When HfZrLiZn (P4mm) is calculated with LDA, the density of states within about 0.2 eV of the Fermi level is 0.966 states/eV per atom and the mean Fermi velocity is 2.409 10⁵ m/s.
When WTa3 (Cmmm) is calculated with r²SCAN, the density of states within about 0.2 eV of the Fermi level is 1.003 states/eV per atom, the mean Fermi velocity is 5.175 10⁵ m/s, the Drude plasma energy (mean over directions) is 7.440 eV and the resistivity times mean free path, ρλ (mean over directions) is 5.963 10⁻¹⁶ Ω m².
When TaNi2 (Cmmm) is calculated with GGA-PBEsol, the density of states within about 0.2 eV of the Fermi level is 1.189 states/eV per atom.
We ran optB86b-vdW on W2GaC (R3m) (-1.2% biaxial strain in the (0001) plane) and found that its density of states within about 0.2 eV of the Fermi level is 0.597 states/eV per atom and its mean Fermi velocity is 3.923 10⁵ m/s.
We ran GGA-PBEsol on CoPt2Ni6 (C2/m) and found that its density of states within about 0.2 eV of the Fermi level is 1.356 states/eV per atom, its spin polarisation near the Fermi level is -69.54 % and its largest spin moment on one atom is 1.815 μB.
When Ta3Sn (Pm-3n) (uniaxial [111] strain of -1%) is calculated with LDA, the density of states within about 0.2 eV of the Fermi level is 1.094 states/eV per atom.
When RuPt4NiSi4 (Amm2) (on the lattice of RuPt4NiGe4) is calculated with HSE, the density of states within about 0.2 eV of the Fermi level is 0.338 states/eV per atom.
We ran SCAN+rVV10 on Y2Ag (P-62m) (at 1 GPa) and found that its density of states within about 0.2 eV of the Fermi level is 0.651 states/eV per atom.
We ran TPSS on BaPdAuGa (R3m) and found that its density of states within about 0.2 eV of the Fermi level is 0.537 states/eV per atom and its mean Fermi velocity is 5.915 10⁵ m/s.
We ran rVV10 on CdAsI (P21/m) (same cell size and shape as CdSbI) and found that its density of states within about 0.2 eV of the Fermi level is 0.234 states/eV per atom, its shear modulus (Hill average) is 5.85 GPa, its Young's modulus (Hill average) is 13.59 GPa and its Poisson's ratio (Hill average) is 0.161.
We ran HSE on Ti2S (P63/mmc) and found that its density of states within about 0.2 eV of the Fermi level is 0.419 states/eV per atom.
When W3Ga (Pm-3n) is calculated with r²SCAN, the density of states within about 0.2 eV of the Fermi level is 0.364 states/eV per atom.
We ran GGA-PBEsol on GaSH (P-6m2) and found that its density of states within about 0.2 eV of the Fermi level is 0.300 states/eV per atom and its mean Fermi velocity is 7.245 10⁵ m/s.
When NiMoO3 (R-3) is calculated with LDA+U (remark: doubtful), the density of states within about 0.2 eV of the Fermi level is 0.351 states/eV per atom, the spin polarisation near the Fermi level is 50.94 % and the largest spin moment on one atom is 1.579 μB.
We ran mBEEF on an ordered MoGe0.5Si1.5(1 1 0) slab (P4mm) (4.6 Å slab) and found that its density of states within about 0.2 eV of the Fermi level is 0.620 states/eV per atom.
When Hf3Te2 (I4/mmm) (uniaxial [100] strain of +1.5%) is calculated with GGA-PBEsol, the density of states within about 0.2 eV of the Fermi level is 0.502 states/eV per atom.